Simulation summary

| compound | space group | functional | result |
|---|---|---|---|
| rhombohedral K₂Sn₂O₃ | - | PBE | volume of the unit cell (hexagonal axes, 21 atoms) 471.7 Å³ |
| In₄SnSe₈ | R3m | r2SCAN+rVV10 | unit cell volume (hexagonal axes, Z = 3) 1047 Å³; volume per atom 26.85 Å³ |
| TlInSb2 | P4/mmm | PBEsol | volume of the conventional unit cell (4 atoms) 110.9 Å³ |
| MgZn3O4 | Pmm2 | PBE | unit cell volume (8 atoms) 98.66 Å³ |
| Li4CuO3 | Cc | r2SCAN | cell volume V (Z = 4) 310.4 Å³; volume per atom 9.700 Å³ |
| TaCuGe₂ | P4/nmm | r2SCAN+rVV10 | unit-cell volume 119.3 Å³; number of atoms in the cell 8 |
| SrNbVO6 | P21/c | r2SCAN | unit cell volume 500.0 Å³; number of formula units Z 4 |
| Li₁₂O₅N₂ | Pmmm | r2SCAN | unit cell volume 160.4 Å³; number of formula units Z 1 |